formula & space group & case & experiment & method & variation of the optical absorption onset with polarisation [eV] & linear absorption coefficient at a wavelength of 496 nm [per μm] & maximum theoretical power conversion efficiency (PCE) of a solar absorber layer 200 nm thick [%] & electronic contribution to the relative permittivity at the independent-particle level \\
\hline
monoclinic FeO & #15 & gap: HSE06, wavelength: 496, thickness: 200 & FeO (Fm-3m): electronic permittivity 11.13 (298 K, IR reflectivity) & r2SCAN+U with independent particles and HSE06's gap & 0.28 & 0.02 & 1.0 & 4.75 \\